Simulation summary

SrTc2O8 in R-3 was studied in r²SCAN, where its formation energy from the elements equals -1.97 eV atom⁻¹. NiCu6Zn12 in R-3 was studied in r²SCAN, where its 450 nm reflectance equals 66 %, its 550 nm reflectance equals 71 %, its 633 nm reflectance equals 71 % and its 650 nm reflectance equals 70 %. Au2 Rh1 Zr1 in P4/mmm was studied in BEEF-vdW, where its near-Fermi-level density of states (DOS, window half-width ≈ 0.2 eV) equals 1.204 states/eV per atom and its average electron speed at the Fermi level equals 2.040 10⁵ m/s. Within r2SCAN shifted to the HSE06 gap, Li3 Mn1 S8 Y3 in R$\bar{3}$m is found to have a long-wavelength refractive index of 2.56, an ε$_∞$ of 6.57, a real part of the complex refractive index at 589 nm of 2.68, a birefringence in the long-wavelength limit of 0.170, a Δn(589 nm) of 0.358 and a photon energy hν at the 1 per micron onset of direct absorption of 1.61 eV.